Simulation summary

## SrCaPd in Pnma
r²SCAN results
unscreened plasma energy of the conduction electrons: 2.42 eV
lowest principal unscreened plasma frequency: 2.31 eV
lowest plasmon frequency: 9.12 eV
−Re(ε)/Im(ε) at a wavelength of 633 nm: 0.79
total solar absorptance of an opaque surface: 42 %
T_lum (film thickness 10 nm): 50 %